DFT results

SrSnSeO6 [P312]
functional: LDA
hole effective mass (harmonic mean over directions): 4.343 mₑ

Nb3Se2 [I4/mmm]
functional: r²SCAN+rVV10
remark: metallic, and in good metals electrons carry most of the heat
r²SCAN Wiedemann-Franz electronic thermal conductivity κel at 300 K: 27 W/(m·K)
B/G: 1.65
speed of sound (longitudinal): 4.32 km s⁻¹
S-wave velocity VS: 2.50 km s⁻¹
average sound speed v_avg: 2.77 km s⁻¹
θD: 306 K
amorphous limit of the lattice thermal conductivity: 0.71 W/(m·K)

BaCeCl5 [C2/c]
functional: r²SCAN+U
absolute difference between majority- and minority-spin VBM energies: 1.39 eV
opposite-spin conduction band edge above the CBM: 0.87 eV

HfNi2Si2 on GaP(001)
functional: r²SCAN with HSE06 band edges
remark: this method failed its lab check
n-type SBH: 1.24 eV
p-type SBH: 0.99 eV

CuSi [Immm]
functional: MS-PBEl
ΔEf: 0.10 eV atom⁻¹

VSeI [I-4m2]
functional: HSE06
calculated band gap: 1.48 eV

ordered LaIn0.5Al1.5 [Fmmm]
functional: r²SCAN
remark: metallic, and in good metals electrons carry most of the heat
B/G: 1.33
speed of sound (longitudinal): 5.02 km s⁻¹
S-wave velocity VS: 3.08 km s⁻¹
average sound speed v_avg: 3.40 km s⁻¹
θD: 338 K
amorphous limit of the lattice thermal conductivity: 0.70 W/(m·K)

Kr [Fm-3m]
functional: HSE06+D3
volume: 55.9 Å³ per atom